Pd20Sb7:Ag,Sn (8 Ag_Pd per 20 Pd sites, 3 Sn_Sb per 7 Sb sites) by r2SCAN => volume change vs. the unreacted elements -10.26 %, ΔfH -0.3189 eV/atom, energy above the convex hull of competing phases 0.0396 eV/atom
La2GaAl3 (Fmmm) by r2SCAN => energy above hull (E_hull) 16 meV atom⁻¹, cohesive energy 4.18 eV per atom, total density of states (TDOS) at EF 0.52 per eV per atom, γ_bare 7.38 mJ/(mol K²), calculated density 4.70 g/cm3
orthorhombic NbMo (Cmmm) by PET-OMAD-S (machine-learned potential) => lowest zone-centre optic mode frequency (negative when imaginary) 173.9 cm^-1, average linear CTE at 300 K 6.007 ×10⁻⁶ K⁻¹, Grüneisen γ(300 K) 1.528, CP(T = 300 K) 47.24 J/(mol K), third-law entropy at 298.15 K 61.44 J/(mol K)
tetragonal Ag2MgSiSe4 (I-42m) by r2SCAN+rVV10 => S_vib(50 K) 64.0 J/(mol K), S_vib(100 K) 135.2 J/(mol K), S_vib(200 K) 240.0 J/(mol K), S_vib(298 K) 312.0 J/(mol K), S_vib(600 K) 445.6 J/(mol K), S_vib(1000 K) 546.4 J/(mol K)
A15 V3Sn (Pm-3n) by PBEsol+DMFT => γ 20.860 mJ/(mol K²)
MnPd5Sb (P4/mmm) by r2SCAN => energy above hull (E_hull) 8 meV atom⁻¹, cohesive energy 4.18 eV per atom, total density of states (TDOS) at EF 0.26 per eV per atom, γ_bare 4.34 mJ/(mol K²), calculated density 10.09 g/cm3, E_form (SOC) -0.424 eV per atom
orthorhombic HfTaV (Imma) by PBEsol+DMFT => γ 20.655 mJ/(mol K²)
trigonal HfNbSe2Te2 (P3m1) by PBEsol+DMFT => γ 10.716 mJ/(mol K²)
monoclinic Zr3Rh2Si4 (C2/m) by r2SCAN => energy above hull (E_hull) 42 meV atom⁻¹, cohesive energy 6.16 eV per atom, total density of states (TDOS) at EF 0.38 per eV per atom, γ_bare 8.10 mJ/(mol K²), calculated density 6.67 g/cm3
tetragonal Ni5GaB (P4/mmm) by r2SCAN => energy above hull (E_hull) 69 meV atom⁻¹, cohesive energy 4.85 eV per atom, total density of states (TDOS) at EF 0.67 per eV per atom, γ_bare 10.99 mJ/(mol K²), calculated density 8.59 g/cm3
tetragonal MgZrAl2 (P4/mmm) by r2SCAN => energy above hull (E_hull) 53 meV atom⁻¹, cohesive energy 4.05 eV per atom, total density of states (TDOS) at EF 0.27 per eV per atom, γ_bare 2.52 mJ/(mol K²), calculated density 3.84 g/cm3
orthorhombic Ta3Cd (Cmmm) by PET-OMAD-S (machine-learned potential) => lowest zone-centre optic mode frequency (negative when imaginary) 42.33 cm^-1, average linear CTE at 300 K 8.957 ×10⁻⁶ K⁻¹, Grüneisen γ(300 K) 1.810, CP(T = 300 K) 98.28 J/(mol K), third-law entropy at 298.15 K 163.60 J/(mol K)
monoclinic Cu2Ge2AsP3 (C2) by r2SCAN => energy above hull (E_hull) 57 meV atom⁻¹, cohesive energy 3.64 eV per atom, total density of states (TDOS) at EF 0.50 per eV per atom, γ_bare 9.44 mJ/(mol K²), calculated density 4.76 g/cm3
half-Heusler TiPdSn (F-43m) by r2SCAN, harmonic => ratio of upper to lower edge energy of the lowest-energy phonon gap with the r2SCAN meta-GGA (taken as 1 if gapless) 1.18, zero-point energy (ZPE) calculated with r2SCAN 31.6 meV atom⁻¹, vib. entropy (298 K, r2SCAN) 97.5 J/(mol K)
TiGaSi (Cmcm), at 12 GPa by PBEsol+DMFT => γ 3.885 mJ/(mol K²)
trigonal NiCu2 (P-3m1) by PBEsol+DMFT => γ 7.353 mJ/(mol K²)
rhombohedral Bi2NiAlO6 (R3) by r2SCAN+U => molar heat capacity at constant volume at 50 K 35 J/(mol K), molar heat capacity at constant volume at 100 K 83 J/(mol K), molar heat capacity at constant volume at 200 K 161 J/(mol K), molar heat capacity at constant volume at 298 K 200 J/(mol K), molar heat capacity at constant volume at 600 K 235 J/(mol K), molar heat capacity at constant volume at 1000 K 244 J/(mol K)
hexagonal Ca2LaAu6 (P6/mmm) by r2SCAN => energy above hull (E_hull) 19 meV atom⁻¹, cohesive energy 3.97 eV per atom, total density of states (TDOS) at EF 0.52 per eV per atom, γ_bare 10.89 mJ/(mol K²), calculated density 11.08 g/cm3, E_form (SOC) -0.788 eV per atom
tetragonal LaPd2Al4Si (P4/nmm) by r2SCAN => energy above hull (E_hull) 0.0 meV atom⁻¹, cohesive energy 4.69 eV per atom, total density of states (TDOS) at EF 0.38 per eV per atom, γ_bare 7.20 mJ/(mol K²), calculated density 5.47 g/cm3
monoclinic Ag2SnF7 (C2/c) by r2SCAN => molar heat capacity at constant volume at 50 K 60 J/(mol K), molar heat capacity at constant volume at 100 K 121 J/(mol K), molar heat capacity at constant volume at 200 K 189 J/(mol K), molar heat capacity at constant volume at 298 K 217 J/(mol K), molar heat capacity at constant volume at 600 K 240 J/(mol K), molar heat capacity at constant volume at 1000 K 246 J/(mol K)
Ti4RhIr (C2/m) by r2SCAN => energy above hull (E_hull) 0.0 meV atom⁻¹, cohesive energy 5.94 eV per atom, total density of states (TDOS) at EF 0.39 per eV per atom, γ_bare 5.58 mJ/(mol K²), calculated density 8.84 g/cm3, E_form (SOC) -0.723 eV per atom
trigonal Ta2Nb3CN4 (P3m1) by PBEsol+DMFT => γ 6.32 mJ/(mol K²)
trigonal Y3Pt9GaB2 (P-3m1) by r2SCAN => energy above hull (E_hull) 82 meV atom⁻¹, cohesive energy 6.19 eV per atom, total density of states (TDOS) at EF 0.14 per eV per atom, γ_bare 5.0 mJ/(mol K²), calculated density 13.69 g/cm3, E_form (SOC) -0.902 eV per atom
orthorhombic LaNiCu2 (Cmcm) by r2SCAN => energy above hull (E_hull) 31 meV atom⁻¹, cohesive energy 4.27 eV per atom, total density of states (TDOS) at EF 0.51 per eV per atom, γ_bare 4.80 mJ/(mol K²), calculated density 7.80 g/cm3
tetragonal MnNi2Au (P4/mmm) by r2SCAN => energy above hull (E_hull) 43 meV atom⁻¹, cohesive energy 4.16 eV per atom, total density of states (TDOS) at EF 0.71 per eV per atom, γ_bare 6.64 mJ/(mol K²), calculated density 11.75 g/cm3, E_form (SOC) -0.192 eV per atom
orthorhombic Zr5Mn4Ga (Pmmm) by r2SCAN => energy above hull (E_hull) 132 meV atom⁻¹, cohesive energy 4.55 eV per atom, total density of states (TDOS) at EF 0.71 per eV per atom, γ_bare 16.8 mJ/(mol K²), calculated density 6.58 g/cm3
monoclinic Zr2IrNiGe4 (Pm), ε_[001] = -1.5%, uniaxial by PBEsol+DMFT => γ 6.384 mJ/(mol K²)
orthorhombic LiLaNi (Cmcm) by PBEsol+DMFT at 600 K with a fixed double counting => magnetic-ion character at the poorer band edge in DMFT, set to 0 if gapless or if a wide band determines the gap 0.00 %, electronic heat capacity coefficient by DMFT 6.63 mJ/(mol K²)
trigonal TiV8Mo3 (P3m1) by r2SCAN => energy above hull (E_hull) 74 meV atom⁻¹, cohesive energy 4.92 eV per atom, total density of states (TDOS) at EF 0.56 per eV per atom, γ_bare 15.8 mJ/(mol K²), calculated density 7.22 g/cm3
FeCo6 (R-3) by r2SCAN, harmonic, at constant volume => harmonic heat capacity at 298 K by r2SCAN 160.3 J/(mol K)
TiRu4Sn3 (I4/mmm) by r2SCAN => energy above hull (E_hull) 52 meV atom⁻¹, cohesive energy 5.29 eV per atom, total density of states (TDOS) at EF 0.13 per eV per atom, γ_bare 2.40 mJ/(mol K²), calculated density 10.59 g/cm3, E_form (SOC) -0.330 eV per atom
tetragonal Ag2AuSiSe4 (I-42m) by r2SCAN+rVV10 => energy above hull (E_hull) 105 meV atom⁻¹, cohesive energy 3.39 eV per atom, total density of states (TDOS) at EF 0.83 per eV per atom, γ_bare 15.68 mJ/(mol K²), calculated density 6.43 g/cm3, E_form (SOC) -0.163 eV per atom